Simulation summary

1. non-crystalline Hf0.47Si0.31Zr0.22Ox: r2SCAN+rVV10 (remark: a learned potential made the glass) mean Born effective charge (BEC) on hafnium atoms 4.82 e, mean Born effective charge (BEC) on oxygen atoms -2.23 e, mean Born effective charge (BEC) on silicon atoms 3.54 e, mean Born effective charge (BEC) on zirconium atoms 4.89 e
2. MnGa2I4Br4 (C2/m): r2SCAN+U+rVV10 conduction-band density-of-states effective mass 1.3 m₀, Nc at 300 K 3.8e+19 cm⁻³, CB1–CB2 separation within the CBM spin channel 0.40 eV, hole mass 6.1 m₀, mh* (DOS) 12 m₀, effective density of states at the valence band edge at 300 K 1.1e+21 cm⁻³